{"compound": "FrPtTl", "space_group": "C2/m", "method": "DFT-r2SCAN", "imaginary part of the interband dielectric function at 0.5 eV": 16, "imaginary part of the interband dielectric function at 0.75 eV": 14, "imaginary part of the interband dielectric function at 1 eV": 13, "imaginary part of the interband dielectric function at 1.25 eV": 19, "imaginary part of the interband dielectric function at 1.5 eV": 15, "imaginary part of the interband dielectric function at 2 eV": 12}
{"compound": "F13KSb4 (100) surface", "space_group": "I-4, No. 82", "system": "outermost layer F, subsurface F, Sb and F, from the bulk band edges", "method": "DFT-r2SCAN", "surface ionization potential [eV]": 8.12}
{"compound": "MnIr4", "space_group": "I4/m", "system": "(110) surface, 4.2 Å film", "method": "DFT-PBEsol", "remark": "not the ground state", "DOS within ~0.2 eV of E_F [states/eV per atom]": 1.505, "near-E_F spin polarization [%]": 8.56, "largest local magnetic moment (spin contribution) [μ_B]": 2.774}
{"compound": "B2O16PdS4", "space_group": "P-1, No. 2", "method": "GW (G0W0@r2SCAN)", "calculated VBM–CBM gap [eV]": 4.82}
{"compound": "Fd-3m LiGa(110) on P42/mnm RuO2(100)", "method": "r2SCAN+rVV10", "work of separation [J/m^2]": 2.97, "closest atomic contact across the interface [angstrom]": 1.75, "work function of the film minus that of the substrate [eV]": -1.74}
{"compound": "LiYbF4", "space_group": "I41/a", "method": "DFT-r2SCAN", "μ_0M [T]": 0.17}
{"compound": "AlCuLaO5Sr", "space_group": "Pbcm, No. 57", "method": "r2SCAN+U", "formation energy per atom [eV per atom]": -2.91}
{"compound": "NiTeSe", "space_group": "Pmn21", "method": "DFT-r2SCAN", "selenium electric field gradient (V_zz) [×10²¹ V/m²]": 31.8, "asymmetry parameter of the electric field gradient at Se": 0.21}
{"compound": "amorphous As44Ge16P7Se33", "method": "r2SCAN+rVV10", "remark": "a learned potential made the glass", "ρ [g/cc]": 4.45}
{"compound": "Ba5Sb4", "space_group": "Cmce, No. 64", "method": "DFT-HSE06", "clamped-ion dielectric permittivity ε(∞)": 9.09, "real part of the refractive index": 3.02, "birefringence δ": 0.012, "below-gap reflectance": 0.252, "α_e [Å³ per formula unit]": 63.8}
{"compound": "C8H18Cl2N2O2Zn", "space_group": "P-1", "method": "r2SCAN+rVV10", "mean Bader effective charge Q_B of N [e]": -1.13, "mean Bader effective charge Q_B of H [e]": 0.09, "mean Bader effective charge Q_B of Zn [e]": 1.16, "mean Bader effective charge Q_B of C [e]": 0.39, "mean Bader effective charge Q_B of O [e]": -1.12, "mean Bader effective charge Q_B of Cl [e]": -0.70}
{"compound": "IrSr2", "space_group": "Fm-3m, No. 225", "method": "r2SCAN+rVV10", "V/N [Å^3/atom]": 30.7}
{"compound": "CrH6O6Rb3", "space_group": "R-3c, No. 167", "method": "r2SCAN+U and HSE06", "frequency of the most intense IR-active phonon [cm-1]": 454, "integrated molar absorption coefficient of the strongest IR band [km/mol]": 889, "summed IR intensity ΣI_IR [km/mol]": 4259, "highest polar longitudinal optical phonon frequency [cm-1]": 3786}
{"compound": "Mo2Se3Te", "space_group": "P3m1, No. 156", "method": "DFT-HSE06", "clamped-ion dielectric permittivity ε(∞)": 13.4, "real part of the refractive index": 3.66, "birefringence δ": 1.444, "below-gap reflectance": 0.326, "α_e [Å³ per formula unit]": 25.1}
{"compound": "MnSiZr", "space_group": "Pnma, No. 62", "system": "double counting: fixed, bands: r2scan, kelvin: 600", "method": "r2SCAN+DMFT at 600 K with a fixed double counting, paramagnetic", "energy gap from paramagnetic DMFT [eV]": 0.0, "long-time μ_loc (DMFT) [μ_B]": 1.87, "instantaneous on-site magnetic moment m_inst (DMFT) [μ_B]": 2.62}
{"compound": "LaO4V", "space_group": "P4/nbm, No. 125", "system": "holes", "method": "r2SCAN + SOC", "max. power factor/τ (T = 300 K) [×10¹⁰ W/(m K² s)]": 29, "max. power factor/τ (T = 600 K) [×10¹⁰ W/(m K² s)]": 47, "max. power factor/τ (T = 900 K) [×10¹⁰ W/(m K² s)]": 51}
{"compound": "GeI2", "space_group": "Fddd, No. 70", "method": "r2SCAN+rVV10", "bulk modulus K [GPa]": 20}
{"compound": "amorphous Hf2Si2O5N2", "system": "C on N's site, mean over sites", "method": "DFT-r2SCAN", "remark": "the same calculation in HSE06 failed its lab check in oxides; a learned potential made the glass", "E(+/2+) - E_VBM [eV]": 0.80, "E(0/+) - E_VBM [eV]": 0.85, "E(-/0) - E_VBM [eV]": 1.21, "E(0/2+) - E_VBM [eV]": 0.83, "E(-/+) - E_VBM [eV]": 1.03, "E(-/2+) - E_VBM [eV]": 0.95}
{"compound": "CTaV2", "space_group": "Cmcm, No. 63", "method": "DFT-r2SCAN", "formation energy per atom [eV per atom]": -0.40}
{"compound": "BaO6TeV", "space_group": "P-31c, No. 163", "method": "DFT-r2SCAN", "shear modulus μ [GPa]": 41.0, "Young's modulus of elasticity [GPa]": 108, "Poisson ratio": 0.32, "mass density [g/cc]": 5.10, "bulk modulus under hydrostatic loading [GPa]": 88.1, "universal anisotropic index": 1.8}
{"compound": "Ag2HgS2SnTe2", "space_group": "C2, No. 5", "system": "nitrogen at the sulfur position (N_S), in the growth that favours it most", "method": "r2SCAN+rVV10 with HSE06 band edges", "formation energy with the Fermi level at midgap [eV]": 3.37}
{"compound": "LiPS", "space_group": "P21/m, No. 11", "method": "SCAN", "V/N [Å^3/atom]": 18.8}
{"compound": "In2Te3", "space_group": "Imm2, No. 44", "method": "HSE06 + SOC", "thermoelectric power of the undoped crystal at 600 K [μV K⁻¹]": -433, "thermoelectric power of the undoped crystal at 900 K [μV K⁻¹]": -315}
{"compound": "Ge2Hg2P3Sb", "space_group": "C2, No. 5", "system": "on the lattice of Cd2Ge2P3Sb", "method": "DFT-PBEsol", "lowest zone-center optical phonon frequency (negative if imaginary) [cm-1]": 30.53}